1. AlCuTi2 (space group P4/mmm): r2SCAN meta-GGA cell volume V 59.81 Å³, number of atoms in the cell 4, volume per atom 14.95 Å³
2. copper antimony ditelluride (space group R3m): DFT (PBE) unit cell volume (hexagonal axes, 12 atoms) 390.9 Å³
3. CdHgS3Te2Zn3 (space group Cm): HSE06 hybrid DFT unit cell volume (20 atoms) 508.3 Å³
4. LaRe2Si2 (space group Imma): DFT (PBE) unit cell volume (Z = 4) 373.0 Å³
5. AuInTi (space group F-43m): WC unit-cell volume 246.5 Å³, number of atoms in the cell 12
6. HfS5SeTa2 (space group P3m1): PBE+D3(BJ) volume of the unit cell 179.2 Å³, number of atoms in the cell 9
7. tetragonal barium cyanamide: r²SCAN+rVV10 unit cell volume (Z = 4) 256.8 Å³
8. AsTeTh (space group P4/nmm): r2SCAN meta-GGA conventional cell volume (Z = 2) 166.2 Å³
9. Ag7Mn (space group P-1): PET-OMat-S (machine-learned potential) volume of the unit cell 140.0 Å³, number of atoms in the cell 8, volume per atom 17.51 Å³
10. Fe3Co2Pt (space group P-3m1): SevenNet-0 (machine-learned potential) unit cell volume (6 atoms) 73.65 Å³
11. GaMoO4 (space group C2/m): r²SCAN+rVV10 cell volume V 247.4 Å³, number of atoms in the cell 24
12. LuB12 (space group Fm-3m): PET-OMat-S (machine-learned potential) unit cell volume (52 atoms) 413.9 Å³
13. wurtzite cadmium selenide (space group P63mc): vdW-DF-C09 conventional cell volume 112.0 Å³, number of formula units Z 2
14. Al5C2Ta3 (space group P-3m1): r2SCAN meta-GGA cell volume (10 atoms) 148.5 Å³
15. C11b CuHf2: SevenNet-l3i5 (machine-learned potential) conventional cell volume 112.3 Å³, number of formula units Z 2
16. Be3P4Sb2 (space group I-4m2): r²SCAN+rVV10 cell volume V 681.1 Å³, number of formula units Z 4